Calculated properties

compound & space group & functional & remark & result \\
\hline
TiRh2Al & P4/mmm & LDA & - & volume of the conventional unit cell 54.30 Å³; number of formula units Z 1 \\
As$_2$BaCa$_2$ & P-3m1 & WC & - & cell volume (5 atoms) 160.3 Å³ \\
HfNb$_5$ & C2/m & PET-OMAD-S (machine-learned potential) & - & unit cell volume 217.2 Å³; number of atoms in the cell 12 \\
GeSiO4 & C2 & rigid-ion Morse (force field) & doubtful & conventional cell volume 459.3 Å³; number of formula units Z 4; volume per atom 19.14 Å³ \\
CoNiRu$_2$ & R-3m & MACE-MPA-0 (machine-learned potential) & - & volume of the conventional unit cell (hexagonal axes, 12 atoms) 151.0 Å³ \\
TaSbO5 & I4mm & SevenNet-0 (machine-learned potential) & - & unit cell volume (Z = 2) 263.9 Å³ \\
TaWCSe2 & P3m1 & rev-vdW-DF2 & - & unit-cell volume 85.00 Å³; number of formula units Z 1; volume per atom 17.00 Å³ \\
Pd5Al & Cmmm & r2SCAN & - & unit-cell volume 175.5 Å³; number of formula units Z 2 \\